Computed values

1. CuSiBiS [R3m]: DFT (r2SCAN) unit cell volume (hexagonal axes, Z = 3) 278.1 Å³
2. ZrPd [P4/nmm]: SCAN cell volume V 74.34 Å³, number of atoms in the cell 4
3. Al₂MnCu [P4/mmm]: DFT (PBE) unit cell volume 52.94 Å³, number of formula units Z 1
4. InScGaAl₂N₅ [Cm]: DFT (PBEsol) unit cell volume (20 atoms) 245.1 Å³, volume per atom 12.25 Å³
5. AuB₃Sb₃ [Pm]: PET-MAD-S 1.6 (machine-learned potential) unit cell volume 154.6 Å³, number of formula units Z 1
6. carbon dioxide (CO₂) [Ima2]: PBE+D3(BJ) unit cell volume (Z = 8) 221.8 Å³
7. CaEu(OH)₂I₂ [Cm]: DFT (r2SCAN) unit cell volume 353.8 Å³, number of atoms in the cell 16, volume per atom 22.11 Å³
8. SnGeSi4N8 [I-4]: rSCAN conventional cell volume 297.9 Å³, number of formula units Z 2
9. In2AlGaTe3Se [Cm]: hybrid DFT (HSE06) unit cell volume 500.8 Å³, number of formula units Z 2
10. ScTe₂O₅Cl [P1̄]: r²SCAN+rVV10 unit-cell volume (18 atoms) 314.1 Å³, volume per atom 17.45 Å³
11. spinel MgSc2Se4 [Fd-3m]: MACE-MPA-0 (machine-learned potential) volume of the unit cell 1430 Å³, number of formula units Z 8
12. barium iron tantalate (Ba₂FeTaO₆) [P4/mmm]: DFT (r2SCAN) (remark: not the ground state) volume of the conventional unit cell (Z = 1) 134.8 Å³